Within HSE, NbIrAgPt (Pmmm, #47) is found to have a unit cell volume (4 atoms) of 62.65 Å³.
Within GGA-PBEsol, Ru4Zn3Sn (I4/mmm, #139) is found to have a volume of the conventional unit cell (Z = 2) of 224.1 Å³.
Cs2LiAgBr4 (P4mm, #99) was studied in rVV10, where its cell volume equals 273.2 Å³ and its number of formula units Z equals 1.
SrAg2SiS3Se (P1, #1) was studied in r²SCAN0+SOC, where its conventional cell volume equals 181.6 Å³ and its number of atoms in the cell equals 8.